Calculated properties

In3PAs2 [P4/mmm] by DFT-HSE06 → cell volume (6 atoms) 135.0 Å³
Ge2Si [Imm2] by Tersoff (force field) → cell volume 260.5 Å³, number of atoms in the cell 12